{"formula": "molybdenum tungsten titanium silicide MoWTi2Si4", "sg": "Pmm2, #25", "xc": "HSE06 hybrid DFT", "calculated bandgap energy [eV]": 0.00}
{"formula": "BaRhO6I", "sg": "P312, #149", "case": "+4.5% shear strain between [11-20] and [0001]", "xc": "HSE06 hybrid DFT", "calculated bandgap energy [eV]": 3.36}
{"formula": "Rb2SnI6", "sg": "Fm-3m", "xc": "HSE06 hybrid DFT", "calculated bandgap energy [eV]": 0.68}
{"formula": "In4NSb3", "sg": "R3m, #160", "case": "at 1.5 GPa", "xc": "DFT (PBEsol)", "calculated bandgap energy [eV]": 0.00}
{"formula": "K2VBr2Cl4", "sg": "I4/m", "xc": "HSE06 hybrid DFT", "calculated bandgap energy [eV]": 2.09}
{"formula": "Sc6PtCu5", "sg": "Cmmm", "xc": "DFT (PBEsol)", "calculated bandgap energy [eV]": 0.00}
{"formula": "PdSb2S4", "sg": "P21/c", "xc": "HSE06 hybrid DFT", "calculated bandgap energy [eV]": 1.41}
{"formula": "C28H22Cl2CuN6O2S2", "sg": "P-1, #2", "xc": "r²SCAN+rVV10", "calculated bandgap energy [eV]": 1.46}
{"formula": "tantalum selenide Ta2Se3", "sg": "P2_1/m, #11", "case": "-2.4% biaxial strain in the (100) plane", "xc": "HSE06 hybrid DFT", "calculated bandgap energy [eV]": 0.00}
{"formula": "AuGe12Si16P3", "sg": "P1, #1", "xc": "HSE06 hybrid DFT", "calculated bandgap energy [eV]": 0.47}
{"formula": "Sc-Ni-Pb compound ScNi2Pb", "sg": "Fm-3m, #225", "xc": "HSE06 hybrid DFT", "calculated bandgap energy [eV]": 0.00}
{"formula": "Yb(BH4)2", "sg": "Fddd, #70", "xc": "HSE06 hybrid DFT", "calculated bandgap energy [eV]": 2.75}
{"formula": "Ru-Cu-Pd compound RuCu6Pd2", "sg": "Immm, #71", "xc": "r2SCAN meta-GGA", "calculated bandgap energy [eV]": 0.00}
{"formula": "ordered In0.625Ga0.375S", "sg": "Pm, #6", "xc": "HSE06 hybrid DFT", "calculated bandgap energy [eV]": 1.89}
{"formula": "Hf2SnGeO8", "sg": "C222, #21", "xc": "GW (G₀W₀@PBEsol)", "calculated bandgap energy [eV]": 4.82}
{"formula": "lanthanum bismuth sulfide La5BiS4", "sg": "C2/m, #12", "xc": "r²SCAN+rVV10", "calculated bandgap energy [eV]": 0.00}